Calculated properties

Ti₂Ru₃As₂ (R3m) by r²SCAN => energy spacing of the two uppermost valence bands 0.00 eV
LaNi₂Al₂ (Fddd) by r²SCAN => enthalpy of formation -0.5 eV per atom
double perovskite Sr₂NiIrO₆ (P2₁/c) by HSE06 => magnitude of the largest Ni magnetic moment within atomic spheres 1.72 μB, magnitude of the largest Ir magnetic moment within atomic spheres 1.23 μB, magnitude of the largest O magnetic moment within atomic spheres 0.21 μB
Rh5Ge3 (Pbam) by r²SCAN => pressure derivative of the highest zone-centre vibrational frequency 3.02 cm⁻¹ per GPa, mode Grüneisen parameter γi for the highest zone-centre optical mode 1.80, Raman pressure coefficient ∂ω/∂p (highest-frequency Raman line) 1.01 cm⁻¹ per GPa, γ_min for Γ-point modes with ω > 50 cm⁻¹ 0.43, bulk modulus from hydrostatic compression 172 GPa, maximum zone-center phonon frequency without the nonanalytic correction 289 cm⁻¹
ZnSiP (C2/m) by HSE06 + spin-orbit coupling => intrinsic Seebeck coefficient at 300 K with DOS scattering -85 μV/K, intrinsic Seebeck coefficient at 600 K with DOS scattering -97 μV/K, intrinsic Seebeck coefficient at 900 K with DOS scattering -74 μV/K
In2GaF6 (C2/m) by r²SCAN => electric field gradient Vzz at In -14.0 ×10²¹ V/m², ηQ(In) 0.62, In quadrupolar coupling constant CQ (absolute value) 261 MHz, position of the highest-frequency peak in the indium NQR spectrum 42.1 MHz, electric field gradient Vzz at Ga -1.44 ×10²¹ V/m², ηQ(Ga) 0.86
ScNi2Cu (P4/mmm) by r²SCAN => DOS at the Fermi level 0.29 per eV per atom
amorphous InGaZnO4, interstitial Ag, mean over sites by HSE06 (remark: this method missed its lab check; a learned potential made the glass) => vertical level position in the gap measured from EV, charge change +2 to +1 2.22 eV, vertical trap depth below the conduction band edge for q = +2 → +1 0.47 eV
P63/mmc Hf(10-10) on C2/c Y2GeO5(20-1) by r2SCAN+rVV10 (remark: this method failed a lab check: work of separation) => work of interfacial separation 2.39 J/m²
ordered GeTe₀.₅Se₀.₅ (Pm) by r2SCAN+rVV10 => Te 5p-band center vs. EF (occupied states) -3.57 eV, per-atom electron population of the occupied Se(4p) states 4.3, Se 4p-band center vs. EF (occupied states) -3.90 eV
AgZn₂InSe₄ (Pc) by HSE06, with r2SCAN's spin-orbit correction => calculated energy gap of the cell's light-absorbing material 1.47 eV
Y3Pt4Si4 (Immm) by r²SCAN => average atomic basin volume of yttrium from Bader analysis 14.8 Å3, average atomic basin volume of platinum from Bader analysis 24.9 Å3, average atomic basin volume of silicon from Bader analysis 15.0 Å3
Ca₂PtAl₃ (R-3m), Cᵢ⁰ defect, 24-atom cell by optB86b-vdW => density of states within about 0.4 eV of the Fermi energy 0.451 states/eV per atom
P6₃/mmc AgCoO₂(0001) deposited on Cmcm Ta₃N₅(001), lattice match 2 by r2SCAN+rVV10 => work of interfacial separation 1.92 J/m², minimum interfacial distance 2.13 Å, potential step due to the interface dipole 0.148 eV
cubic diamond (carbon) by r²SCAN => minimum C–C interatomic distance 1.54 Å
Hf₀.₄₇Si₀.₂₈Zr₀.₂₅O₂ glass by r2SCAN+rVV10 (remark: a learned potential made the glass) => material density 6.348 g/cm^3, Young's modulus 116.186 GPa, mean cation coordination number 5.630, mean bond length 2.012 Å, formation energy -3.460 eV per atom
ordered Sr₀.₇₅Ca₀.₂₅F₂ (I4/mmm), hole-type charge carriers by r2SCAN + spin-orbit coupling => Seebeck coefficient S at T = 300 K and doping concentration 1e+18 cm⁻³ 804 μV/K, Seebeck coefficient S at T = 300 K and doping concentration 1e+19 cm⁻³ 606 μV/K, Seebeck coefficient S at T = 300 K and doping concentration 1e+20 cm⁻³ 409 μV/K, Seebeck coefficient S at T = 300 K and doping concentration 1e+21 cm⁻³ 226 μV/K
ZnSe (zinc(II) selenide), Ni(Zn) defect by r2SCAN with HSE06 band edges (remark: further charges may be stable) => spectral width of the emission at T = 300 K (h⁺ capture, initial q = -1) 0.24 eV
HfIrPtZn (F-43m) by r²SCAN => Drude plasma frequency 5.80 eV, Fermi velocity vF (rms) 6.41 ×10⁵ m/s, figure of merit ρ0λ 9.75 ×10⁻¹⁶ Ω m²
LaAgAuSn (F-43m) by r²SCAN => intensity reflection coefficient at 450 nm 45 %, intensity reflection coefficient at 550 nm 52 %, intensity reflection coefficient at 633 nm 68 %, intensity reflection coefficient at 650 nm 71 %
Hf₂Rh₃Al (P-3m1) by r²SCAN => enthalpy of formation -1.0 eV per atom
Ge₃SnSeTe₃ (P4/mmm) by PBEsol (remark: without LO-TO splitting) => highest Γ-point phonon frequency 142 cm⁻¹
InAlAs₂–a-Nd₀.₆Al₀.₄O₁.₅ interface by r2SCAN with hybrid band edges (remark: a learned potential made the glass; this method failed its lab check; 4f levels left out) => electron injection barrier 1.884 eV, hole injection barrier 2.581 eV
Ca4Au5Si2 (P2/m) by r²SCAN => real part ε1 of the complex permittivity for 633 nm light -10, optical dielectric constant (imaginary part, 633 nm) 11
TaRhZn (P4/mmm) by r²SCAN => enthalpy of formation -0.4 eV per atom
MoSi2-type Au₂Al by HSE06 => bulk modulus K 145 GPa
(100) LaPt₂Zn₂ surface (I4/mmm), 8.0 Å film by HSE06 (remark: doubtful) => density of states within about 0.2 eV of the Fermi energy 0.381 states/eV per atom
LiCuInF₆ (P4₂nm) by r2SCAN+U => energy above the convex hull 20 meV per atom, D_calc 4.70 g/cm^3
rhombohedral bismuth (R-3m), -0.75% uniaxial strain along [11-20] by WC => calculated energy band gap 0.0 eV; vs experiment: unstrained Bi (R-3m): smallest direct gap = 0.01 eV (semimetal, gap at L point, approximate)
CoMn5O12 (C2/m), at 300 K by r2SCAN+U+rVV10 => median vg (heat carriers, lowest-κ direction) 1.8 km/s, median τph (heat carriers, lowest-κ direction) 29 ps
Sr₄AuCd₃ (Pmm2) by r2SCAN+rVV10 => density of states within about 0.2 eV of the Fermi energy 0.797 states/eV per atom
Cu3MgV4O14 (P1) by r2SCAN+U => average atomic basin volume of copper from Bader analysis 10.9 Å3, average atomic basin volume of magnesium from Bader analysis 5.0 Å3, average atomic basin volume of vanadium from Bader analysis 7.5 Å3, average atomic basin volume of oxygen from Bader analysis 16.1 Å3